First-principles data

r2SCAN+rVV10 predicts that C₁₀H₁₀N₂O₃ in P2₁ has an E_above_hull of 168 meV per atom, a cohesive energy of 5.06 eV/atom and a theoretical density of 1.49 g/cm3.
r2SCAN+U predicts that K₂NiO₂ in I4/mmm has an E_above_hull of 0.0 meV per atom and a theoretical density of 2.85 g/cm3.
r2SCAN+rVV10 predicts that CuTcBr6 in C2/m has an E_above_hull of 33 meV per atom, a cohesive energy of 2.94 eV/atom and a theoretical density of 4.95 g/cm3.
r²SCAN predicts that double perovskite Ba₂CdWO₆ has an E_above_hull of 0.0 meV per atom, a cohesive energy of 5.66 eV/atom, a theoretical density of 7.57 g/cm3 and a formation energy per atom including spin-orbit coupling of -2.636 eV/atom.
r2SCAN+rVV10 gives CaInNpCl₆ in P3̄1c an E_above_hull of 85 meV per atom, a cohesive energy of 4.16 eV/atom, a theoretical density of 3.51 g/cm3 and a formation energy per atom including spin-orbit coupling of -2.173 eV/atom.
r2SCAN+rVV10 predicts that C16H16CoN2O4 in P-1 has an E_above_hull of 158 meV per atom, a cohesive energy of 5.05 eV/atom and a theoretical density of 1.72 g/cm3.
r2SCAN+rVV10 predicts that CsRb₃Cu₂P₂ in Pm has an E_above_hull of 5 meV per atom, a cohesive energy of 2.73 eV/atom and a theoretical density of 4.09 g/cm3.
r2SCAN+U+rVV10 gives RbSrFeBr₅ in C2/c an E_above_hull of 79 meV per atom and a theoretical density of 3.56 g/cm3.